Task: estimate the r2SCAN meta-GGA result for LaNiZn2 (R3m).
Answer: permittivity at 633 nm (ε1) -9.3 and permittivity at 633 nm (ε2) 13

Q: What does r2SCAN meta-GGA give for CuGaZn5 (No. 15)?
A: The permittivity at 633 nm (ε1) is -20 and the permittivity at 633 nm (ε2) is 38.

Task: estimate the r2SCAN meta-GGA result for BaCaMg2In2 (P-3m1).
Answer: permittivity at 633 nm (ε1) -0.54 and permittivity at 633 nm (ε2) 17

Task: estimate the r2SCAN meta-GGA result for Ag7ScZn5 (No. 44).
Answer: permittivity at 633 nm (ε1) -16 and permittivity at 633 nm (ε2) 13

Task: estimate the r2SCAN meta-GGA result for Fe3Ge (No. 139).
Answer: permittivity at 633 nm (ε1) -3.9 and permittivity at 633 nm (ε2) 16

Q: What does r2SCAN meta-GGA give for Ba2CuGa7 (No. 115)?
A: The permittivity at 633 nm (ε1) is -1.2 and the permittivity at 633 nm (ε2) is 28.

Task: estimate the r2SCAN meta-GGA result for AlCuNd (No. 189).
Answer: permittivity at 633 nm (ε1) 0.62 and permittivity at 633 nm (ε2) 23

Task: estimate the r2SCAN meta-GGA result for Ti2ZnGa (Fm-3m).
Answer: permittivity at 633 nm (ε1) -1.9 and permittivity at 633 nm (ε2) 22

Q: What does r2SCAN meta-GGA give for Ag7Au2Pt2 (No. 12)?
A: The permittivity at 633 nm (ε1) is -8.6 and the permittivity at 633 nm (ε2) is 15.

Q: What does r2SCAN meta-GGA give for rhodium monophosphide (RhP) (No. 62)?
A: The permittivity at 633 nm (ε1) is 12 and the permittivity at 633 nm (ε2) is 13.

Task: estimate the r2SCAN meta-GGA result for Na2MgIrO4 (P2/m).
Answer: permittivity at 633 nm (ε1) 4.9 and permittivity at 633 nm (ε2) 0.25

Task: estimate the r2SCAN meta-GGA result for SmNiAs (P-6m2).
Answer: permittivity at 633 nm (ε1) -1.5 and permittivity at 633 nm (ε2) 11

Q: What does r2SCAN meta-GGA give for Cu5GaSi (No. 63)?
A: The permittivity at 633 nm (ε1) is -11 and the permittivity at 633 nm (ε2) is 20.

Task: estimate the r2SCAN meta-GGA result for PaRuP (P-6m2).
Answer: permittivity at 633 nm (ε1) 12 and permittivity at 633 nm (ε2) 29

Task: estimate the r2SCAN meta-GGA result for BaMgPdSn2 (No. 119).
Answer: permittivity at 633 nm (ε1) 3.2 and permittivity at 633 nm (ε2) 15

Task: estimate the r2SCAN meta-GGA result for SiTi2 (No. 194).
Answer: permittivity at 633 nm (ε1) 0.41 and permittivity at 633 nm (ε2) 22